r2SCAN with HSE06 band edges predicts that Si substituting for As in zircon-type YAsO$_4$ (remark: further charges may be stable) has a spectral width of the emission at T = 300 K (e⁻ capture, initial q = 0) of 0.73 eV.
r2SCAN with HSE06 band edges predicts that Mg on Ti's site in Mg2Ti3O8 (P63mc) (remark: further charges may be stable) has a spectral width of the emission at T = 300 K (e⁻ capture, initial q = -1) of 0.73 eV.
r2SCAN with HSE06 band edges predicts that F substituting for O in ordered Hf$_{0.75}$Zr$_{0.25}$O$_2$ (P1) (site at 0.34 0.64 0.6, multiplicity 1, Wyckoff letter a) has an emission linewidth at 300 K for hole capture by the 0 charge state of 0.62 eV.
r2SCAN with HSE06 band edges gives N substituting for O in TaSmNaKO$_5$ (P4/nmm) (2c site (0.25, 0.25, 0.96)) a spectral width of the emission at T = 300 K (e⁻ capture, initial q = 0) of 0.67 eV.
r2SCAN with HSE06 band edges gives interstitial Bi in YBi(PO4)2 (I-4m2) (remark: further charges may be stable) an emission linewidth at 300 K for hole capture by the +1 charge state of 0.63 eV.
r2SCAN with HSE06 band edges gives La substituting for Ba in V$_3$Ba$_5$O$_{12}$F apatite (Wyckoff 4f, x = 1/3, y = 2/3, z = 0.0) (remark: further charges may be stable) an emission linewidth at 300 K for hole capture by the 0 charge state of 0.44 eV.
r2SCAN+rVV10 with HSE06 band edges predicts that Co on Ga's site in Ga2TeS2 (Cc) (site 4a at 0 0.07 0) has a spectral width of the emission at T = 300 K (e⁻ capture, initial q = 0) of 0.26 eV.
r2SCAN with HSE06 band edges gives a vacancy on the Li sublattice in MgCa$_2$Li$_4$Si$_2$N$_6$ (C2/m) (remark: further charges may be stable) a spectral width of the emission at T = 300 K (e⁻ capture, initial q = 0) of 0.61 eV.
r2SCAN with HSE06 band edges predicts that In substituting for Zn in α-ZnP$_2$O$_6$ (remark: further charges may be stable) has an emission linewidth at 300 K for hole capture by the -1 charge state of 0.79 eV.
r2SCAN with HSE06 band edges gives a vacancy on the Ni sublattice in Sc$_2$Ni$_2$O$_7$ (Fd$\bar{3}$m) an emission linewidth at 300 K for hole capture by the 0 charge state of 0.31 eV.
r2SCAN with HSE06 band edges gives F on Se's site in GeIrSe (P21) (site 2a at 0.34 0.26 0.94) a spectral width of the emission at T = 300 K (e⁻ capture, initial q = 0) of 0.31 eV.
r2SCAN+rVV10 with HSE06 band edges gives Ba substituting for Cs in ErNaCs$_2$Cl$_6$ (Fm$\bar{3}$m) (remark: further charges may be stable) an emission linewidth at 300 K for hole capture by the 0 charge state of 0.59 eV.
r2SCAN with HSE06 band edges predicts that a vacancy on the As sublattice in PtSi$_3$As$_2$ (P1) (site at 0.94 0.56 0.59, multiplicity 1, Wyckoff letter a) (remark: further charges may be stable) has an emission linewidth at 300 K for hole capture by the -1 charge state of 0.22 eV.
r2SCAN with HSE06 band edges gives interstitial Ti in ZrTiO4 (P2/c) (remark: further charges may be stable) an emission linewidth at 300 K for hole capture by the +3 charge state of 0.60 eV.
r2SCAN+rVV10 with HSE06 band edges predicts that Cu substituting for Mg in NiAs-type MgTe (remark: further charges may be stable) has a spectral width of the emission at T = 300 K (e⁻ capture, initial q = 0) of 0.28 eV.
r2SCAN with HSE06 band edges gives a vacancy on the O sublattice in Ta$_3$Bi$_7$O$_{18}$ (P1) (site at 0.32 0.47 0.93, multiplicity 1, Wyckoff letter a) (remark: further charges may be stable) an emission linewidth at 300 K for hole capture by the 0 charge state of 0.49 eV.
r2SCAN with HSE06 band edges predicts that B substituting for C in 15R-SiC (site at 0 0 0.05, multiplicity 3, Wyckoff letter a) (remark: further charges may be stable) has a spectral width of the emission at T = 300 K (e⁻ capture, initial q = 0) of 0.37 eV.
r2SCAN with HSE06 band edges gives Al on Si's site in BaSc2Si3O10 (P21/m) (site 2e at 0.43 0.25 0.01) (remark: further charges may be stable) a spectral width of the emission at T = 300 K (e⁻ capture, initial q = 0) of 0.75 eV.
r2SCAN with HSE06 band edges predicts that interstitial Li in SrSeO$_3$ (P2$_1$/m) (remark: further charges may be stable) has an emission linewidth at 300 K for hole capture by the 0 charge state of 0.77 eV.
r2SCAN with HSE06 band edges predicts that Mg substituting for Al in Al$_2$CaO$_4$ (P2$_1$/m) (crystallographic site 2e, x/a = 0.35, y/b = 0.25, z/c = 0.87) (remark: further charges may be stable) has a spectral width of the emission at T = 300 K (e⁻ capture, initial q = 0) of 0.81 eV.
r2SCAN with HSE06 band edges predicts that Mg substituting for In in In$_2$BaO$_4$ (P2$_1$/m) (crystallographic site 2e, x/a = 0.84, y/b = 0.25, z/c = 0.89) has a spectral width of the emission at T = 300 K (e⁻ capture, initial q = 0) of 0.55 eV.
r2SCAN with HSE06 band edges gives Nb substituting for Hf in HfBa$_2$O$_4$ (I4/mmm) an emission linewidth at 300 K for hole capture by the 0 charge state of 0.69 eV.
r2SCAN+rVV10 with HSE06 band edges gives a native S interstitial in Ge$_2$SiS$_4$ (P2$_1$/c) (remark: further charges may be stable) a spectral width of the emission at T = 300 K (e⁻ capture, initial q = +2) of 0.67 eV.
r2SCAN with HSE06 band edges predicts that V on Ga's site in Na2Ga2GeO6 (C2/m) has an emission linewidth at 300 K for hole capture by the 0 charge state of 0.69 eV.
r2SCAN with HSE06 band edges predicts that a native O interstitial in Ti$_2$PtBa$_4$O$_{10}$ (Cmce) (remark: further charges may be stable) has an emission linewidth at 300 K for hole capture by the -2 charge state of 0.50 eV.
r2SCAN with HSE06 band edges predicts that Mo substituting for vanadium in VNaO$_2$F$_2$ (P2$_1$) (remark: further charges may be stable; Its formation energy is below zero at every Fermi level, so either the crystal takes up this defect in bulk, or a competing phase that would limit it isn't listed) has an emission linewidth at 300 K for hole capture by the 0 charge state of 0.65 eV.
r2SCAN with HSE06 band edges predicts that O on S's site in Y3ONS2 (C2/m) (site 4i at 0.22 0 0.15) has a spectral width of the emission at T = 300 K (e⁻ capture, initial q = +1) of 0.47 eV.
r2SCAN+rVV10 with HSE06 band edges predicts that a vacancy on the Zn sublattice in ZnSr$_2$P$_2$ (Cmc2$_1$) has a spectral width of the emission at T = 300 K (e⁻ capture, initial q = +2) of 0.31 eV.
r2SCAN with HSE06 band edges predicts that Li on Ca's site in PbSb2O6-type CaSb2O6 (P-31m) has a spectral width of the emission at T = 300 K (e⁻ capture, initial q = 0) of 0.70 eV.
r2SCAN with HSE06 band edges predicts that a Zn-on-La antisite in PdZnLa$_2$O$_6$ (P2$_1$/c) has a spectral width of the emission at T = 300 K (e⁻ capture, initial q = 0) of 0.44 eV.
r2SCAN with HSE06 band edges predicts that Hf substituting for Ta in TaLiF$_6$ (R$\bar{3}$) (remark: further charges may be stable) has a spectral width of the emission at T = 300 K (e⁻ capture, initial q = 0) of 0.86 eV.
DD-RSH-CAM gives Ti substituting for Si in zircon-type HfSiO$_4$ (remark: further charges may be stable) an emission linewidth at 300 K for hole capture by the -1 charge state of 0.85 eV.